Simulation summary

| formula | space group | case | theory | remark | result |
|---|---|---|---|---|---|
| a-Si₀.₈Sc₀.₂O₁.₉ in contact with 4H-SiC | - | - | r2SCAN with hybrid band edges | a learned potential made the glass | valence-band edge of 4H-SiC above that of Si₀.₈Sc₀.₂O₁.₉ 3.03 eV |
| MoP₂O₈ | P2₁2₁2 | - | r2SCAN+rVV10 shifted to the HSE06 gap | - | direct absorption edge (α = 1 μm⁻¹) 5.27 eV; calculated energy difference ΔE (absorption onset minus band gap) 0.06 eV; direct absorption edge (α = 10 μm⁻¹) 5.78 eV; α at 589 nm (direct transitions only) 0.00 per μm; ideal solar cell efficiency η (thickness L = 0.5 μm, direct absorption) 0.0 % |
| CsKNH₅ | Cm | - | DFT-r2SCAN | - | m_e* 1.00 m0 |
| CoRh | Amm2 | - | DFT-PBEsol | - | Debye temperature from elastic constants 454.1 K |
| AgAu₈Zn₆ | R3̄ | - | DFT-r2SCAN | - | CIE L* 91; color coordinate a* -1; yellowness (b*) 6; C*_ab 6 |
| F4̄3m InSb(110) covered by Pm3̄m ScPd₃(110) | - | - | r2SCAN+rVV10 | - | shortest nearest-neighbour distance across the interface 2.63 Å |
| amorphous Si90Zr10 oxynitride with 20% N | - | - | r2SCAN+rVV10 | a learned potential made the glass; this method failed its lab check; its conductivities tend to be low | AF thermal conductivity at 100 K 0.416 W/(m K); AF thermal conductivity at 150 K 0.592 W/(m K); AF thermal conductivity at 200 K 0.717 W/(m K); AF thermal conductivity at 250 K 0.809 W/(m K); AF thermal conductivity at 400 K 0.978 W/(m K); AF thermal conductivity at 500 K 1.04 W/(m K) |
| Ba₂CaPt | Pnna | - | DFT-r2SCAN | - | average volume per atom 45.3 Å3/atom |
| CaY₄S₆ | Cmcm | - | DFT-r2SCAN | - | avg. Bader vol. (Ca) 14.0 Å3; avg. Bader vol. (Y) 14.9 Å3; avg. Bader vol. (S) 29.6 Å3 |
| NaLi2Al3(N3)3N3 | Pmn21 | - | DFT-HSE06 | - | calculated minimum vertical gap between the valence and conduction bands 4.18 eV |
| InCl3 | C2/m | at 600 K | r2SCAN+rVV10 | - | 50% thermal conductivity accumulation frequency at 100 nm grain size 40 1/cm; 90% thermal conductivity accumulation frequency at 100 nm grain size 117 1/cm |
| Mg₁₂PdIn₃ | P4/mmm | - | DFT-r2SCAN | - | calculated band gap 0.00 eV |
| Rb₃Tl₃CaBr₈ | R3̄m | - | r2SCAN+rVV10 | - | average volume per atom 39.7 Å3/atom |
| Zr₈Te₂S | C2/m | - | DFT-r2SCAN | - | CIE L* 78; color coordinate a* 0.00; yellowness (b*) 2; C*_ab 2 |
| CaZrHf₂O₇ | C2 | -1% biaxial strain in the (001) plane | DFT-HSE06 | - | maximum distance from O to its first-shell neighbors 2.344 Å; strain along the (001) plane normal 0.973 % |
| MgZnS₂ | P3m1 | (112̄0) facet, 9.7 Å film | PET-OMat-S (machine-learned potential) | - | surface formation energy 0.43 J m-2 |